1. Rb2ZnH4 in Pnma, copper atom occupying a zinc lattice site, at the chemical potentials of the host's decomposition phases: r2SCAN with HSE06 band edges formation energy with Fermi level in mid gap 1.80 eV
2. TaTiPd2 in P4mm: rev-vdW-DF2 formation energy -0.47 eV/atom
3. cuprite (red copper oxide), copper divacancy: HSE binding energy (positive if they attract) (v_Cu(-1) + v_Cu(-1) → v_Cu–v_Cu(-2)) -0.40 eV
4. Mn2FeGe in Cmcm: r²SCAN volume 12.9 Å³/atom
5. beta-trimagnesium diarsenide in P-3m1: HSE06 with spin-orbit coupling where it matters, at 300 K density-of-states mass of the holes in HSE06 0.52 mₑ
6. BaCuSO in Pmmm, +1.5% axial strain in the [001] direction: PBEsol+DMFT largest lasting moment of a d shell in the paramagnet 0.009 μB, largest instantaneous moment of a d shell 0.359 μB, mass enhancement of the quasiparticles 1.001
7. TiPdGe in P-62m: HSE formation energy -0.80 eV/atom
8. MnS2 in R-3m: r2SCAN+rVV10 shifted to the HSE06 gap calculated onset above band gap 0.92 eV, onset of direct absorption at 10 per μm 2.01 eV, direct absorption at 589 nm 13 per μm, efficiency of an ideal solar cell 0.5 μm thick by direct absorption 9.3 %
9. K2SrPbSn2O7 in P3: LAK volume 20.6 Å³/atom
10. AlTa2O6 in Cmmm: r2SCANh static dielectric constant 28.0
11. CsRbGa2TaO5(AsO4) in Pm: DD-r2SCANH with spin-orbit coupling excess of the least direct gap over the band gap by DD-r2SCANH 0.11 eV
12. Ca3Ga3N5 in P-1: r²SCAN shear modulus 51 GPa, Young's modulus 132 GPa
13. YRu2Ga2B in P4/mmm, neutral Ru-on-Ga antisite, 24-atom cell: r²SCAN mean outward shift of the defect site's first shell of neighbours 0.003 Å, largest shift of a host atom 0.092 Å
14. Cs2Pb2ICl5 in Amm2: r2SCAN+rVV10 distance to the next valence band 1.09 eV
15. NbInSb in Fddd: r²SCAN interband ε2 (0.5 eV) 36, interband ε2 (0.75 eV) 29, interband ε2 (1 eV) 26, interband ε2 (1.25 eV) 23, interband ε2 (1.5 eV) 18, interband ε2 (2 eV) 25
16. ilmenite-type MgMnO3, transition: Curie: HSE06 fit to orders Curie-Weiss temperature by the fit to orders in HSE06 5 K; vs measured: Curie-Weiss temperature = -36 K (ilmenite, dc susceptibility)
17. V6CP2 in C2/m: r²SCAN volume 11.9 Å³/atom
18. Ba3Ti2O6 in I4/mmm: MACE-MPA-0 (machine-learned potential) shear modulus (Hill average) 41.95 GPa, Young's modulus (Hill average) 104.7 GPa, elastic constant C11 150.6 GPa, elastic constant C12 60.49 GPa, elastic constant C13 41.64 GPa, elastic constant C33 76.78 GPa
19. Mn13O16(PO4)2 in I-4c2: r2SCAN+U bulk modulus 170 GPa
20. Mg4Pd15Sb in P4/mmm: r²SCAN states at the Fermi level 0.77 per eV per atom
21. C6H7K2NO9S in P-1: r2SCAN+rVV10 elastic constant (C11) 32.1 GPa, elastic constant (C12) 12.8 GPa, elastic constant (C13) 12.1 GPa, elastic constant (C22) 38.6 GPa, elastic constant (C23) 21.4 GPa, elastic constant (C33) 56.2 GPa
22. strontium nitride hydride in R3m: HSE calculated smallest direct gap 2.823 eV
23. Hf3Zr2Ga3 in P63/mcm: r²SCAN states at the Fermi level 0.61 per eV per atom
24. HfTiNbAu in P4mm: r²SCAN reflectance (450 nm) 49 %, reflectance (550 nm) 54 %, reflectance (633 nm) 59 %, reflectance (650 nm) 59 %
25. Sc4Mg3In in R-3m: r²SCAN plasma frequency 2.90 eV, rms Fermi velocity 2.72 ×10⁵ m/s, resistivity times mean free path 17.6 ×10⁻¹⁶ Ω m², lowest plasma frequency 2.88 eV, highest plasma frequency 2.90 eV, resistivity times mean free path along best axis 17.3 ×10⁻¹⁶ Ω m²
26. Ba3SiO in Imma: N12-SX calculated smallest direct gap 0.284 eV
27. CuAu-I GaAlAs2, Al 2p3/2: HSE binding energy from the valence band top 72.75 eV
28. Pnnm FeP2(101) covered by Fd-3m C(100): r2SCAN+rVV10 work of separation 4.79 J/m², shortest distance across 1.82 Å
29. SrIrCuZn in R3m, under uniaxial strain of -1.5% in the [1-100] direction, other dimensions fixed: r²SCAN lowest optical phonon at the zone centre (negative if imaginary) 64.21 cm⁻¹
30. Co3Ga in Pm-3m, (001)-plane biaxial strain: -2%: WC density of states within about 0.2 eV of the Fermi level 1.575 states/eV per atom, mean Fermi velocity 1.542 10⁵ m/s, spin polarisation near the Fermi level -79.57 %, largest spin moment on one atom 1.387 μB, magnetocrystalline anisotropy (positive for an easy axis) -0.005 meV/atom, magnetocrystalline anisotropy per volume (positive for an easy axis) -0.072 MJ/m³
31. I4/mcm Nb5Si3(101) covered by P4_2/mnm MoO2(101): r2SCAN+rVV10 work of separation 3.58 J/m², shortest distance across 2.07 Å
32. TiFe4Pt in F-43m: r²SCAN states at the Fermi level per eV per atom of its element (Ti 3d) 1.30, states at the Fermi level per eV per atom of its element (Fe 3d) 0.78, states at the Fermi level per eV per atom of its element (Pt 5d) 0.59